Calculated properties

V2MoRh (space group P4/mmm) by r²SCAN → formation energy -0.26 eV/atom
antifluorite rubidium oxide (space group Fm-3m, no. 225) by HSE (remark: doubtful: it includes the strain energy of another functional's geometry) → formation energy -0.88 eV/atom; vs experiment: formation enthalpy -339 kJ/mol, or -1.171 eV/atom (298 K)
Cr2NbC2 (space group R-3m, no. 166) by MACE-MPA-0 (machine-learned potential) → formation energy -0.20 eV/atom
triiron tetraselenide (Fe3Se4) (space group C2/m, no. 12) by r²SCAN → formation energy -0.33 eV/atom; vs experiment: formation enthalpy -212.2 kJ/mol
PbSnCu4Se6 (space group Cm, no. 8) by vdW-DF2 → formation energy -0.29 eV/atom
CaCu4P2 (space group R-3m) by r2SCAN+D3(BJ)-ATM → formation energy -0.49 eV/atom
VCrS4 (space group C2, no. 5) by r2SCAN+rVV10 → formation energy -0.91 eV/atom
BaTiP2 (space group R-3m) by r²SCAN → formation energy -1.09 eV/atom